DFT results

Crystal  Space group  Functional  Result  experiment
Pd3S  Cmcm, #63  r2SCAN  energy above hull 0.0 meV/atom; cohesive energy 4.08 eV/atom; states at Fermi level 0.25 per eV per atom; unenhanced Sommerfeld coefficient 2.32 mJ/(mol K²); density 9.24 g/cm³  Pd3S (Ama2): density = 9.57 g/cm³ (single crystal, calculated from measured cell, X-ray)
NiAsSe  P213, #198  r2SCAN  energy above hull 0.0 meV/atom; cohesive energy 3.66 eV/atom; states at Fermi level 0.52 per eV per atom; unenhanced Sommerfeld coefficient 3.69 mJ/(mol K²); density 7.08 g/cm³  NiAsSe (jolliffeite, Pa-3): density = 7.1 g/cm³ (calculated from X-ray cell)
PdCuZn6  R-3m  r2SCAN  energy above hull 65 meV/atom; cohesive energy 2.28 eV/atom; states at Fermi level 0.22 per eV per atom; unenhanced Sommerfeld coefficient 4.08 mJ/(mol K²); density 8.62 g/cm³  -
RaHg4F12  Im-3m, #229  r2SCAN  energy above hull 37 meV/atom; cohesive energy 2.68 eV/atom; states at Fermi level 0.28 per eV per atom; unenhanced Sommerfeld coefficient 11.4 mJ/(mol K²); density 6.11 g/cm³; formation energy with spin-orbit coupling -1.864 eV/atom  -
Ti5Ga  P-62m, #189  r2SCAN  energy above hull 48 meV/atom; cohesive energy 4.56 eV/atom; states at Fermi level 0.81 per eV per atom; unenhanced Sommerfeld coefficient 11.40 mJ/(mol K²); density 5.13 g/cm³  -
Nd2Fe15Al2  R-3m, #166  r2SCAN  energy above hull 102 meV/atom; states at Fermi level 0.79 per eV per atom; unenhanced Sommerfeld coefficient 35.3 mJ/(mol K²); density 7.16 g/cm³; net moment without 4f moments 37.11 μB per formula unit  -
Y4Pt2Zn5  P2/m, #10  r2SCAN  energy above hull 140 meV/atom; cohesive energy 3.84 eV/atom; states at Fermi level 0.62 per eV per atom; unenhanced Sommerfeld coefficient 15.9 mJ/(mol K²); density 7.63 g/cm³; formation energy with spin-orbit coupling -0.628 eV/atom  -
MnFe  C2/m  r2SCAN  energy above hull 156 meV/atom; cohesive energy 3.79 eV/atom; states at Fermi level 0.60 per eV per atom; unenhanced Sommerfeld coefficient 2.84 mJ/(mol K²); density 7.02 g/cm³  -